Calculated properties

InP [P42/mnm] / r2SCAN meta-GGA / volume of the unit cell (Z = 4) 217.2 Å³ / volume per atom 27.15 Å³
rocksalt KCl [Fm-3m] / r2SCAN meta-GGA / unit cell volume 249.2 Å³ / number of atoms in the cell 8 / volume per atom 31.15 Å³
Ca4Zr4Ge7O24(CO4) [P1] / HSE06 hybrid DFT / conventional cell volume (Z = 1) 572.4 Å³
ZrSnS4 [P2/m] / DFT-LDA / volume of the conventional unit cell 127.0 Å³ / number of formula units Z 1 / volume per atom 21.17 Å³
β-Zn2V2O7 / GGA-PBEsol (remark: doubtful: it relaxed to a cell whose proportions differ from the given one's by over 8%) / volume of the unit cell (Z = 2) 264.6 Å³ / volume per atom 12.03 Å³
ZnGaBi [F-43m] / GGA-PBEsol / volume of the conventional unit cell 282.3 Å³ / number of formula units Z 4 / volume per atom 23.52 Å³
Pt [I4/mmm] / GGA-PBEsol / volume of the unit cell 30.35 Å³ / number of atoms in the cell 2
Nb2VAu9 [P-3m1] / GGA-PBEsol / volume of the unit cell (Z = 1) 206.5 Å³
Fe2Mn [Immm] / MACE-MPA-0 (machine-learned potential) (remark: not the ground state) / volume of the unit cell (Z = 2) 63.97 Å³
Au2O3 [Fdd2] / r2SCAN meta-GGA / unit-cell volume (Z = 8) 530.0 Å³
La4BiTe7 [P-4m2] / r²SCAN+rVV10 / unit cell volume (12 atoms) 383.8 Å³
Ru7Ge4 [Imm2] / GGA-PBEsol / unit-cell volume (22 atoms) 309.6 Å³
Mg2YbWO6 [R3] / r2SCAN meta-GGA / unit cell volume (hexagonal axes) 331.4 Å³ / number of atoms in the cell 30 / volume per atom 11.05 Å³
VO2(R) / HSE06 hybrid DFT / unit cell volume (Z = 2) 58.33 Å³
HgSiO3 [Pnma] / r2SCAN meta-GGA / unit cell volume (20 atoms) 283.8 Å³ / volume per atom 14.19 Å³
Ti2Ni2Sn [P42/mnm] / r²SCAN+rVV10 / conventional cell volume 290.8 Å³ / number of formula units Z 4 / volume per atom 14.54 Å³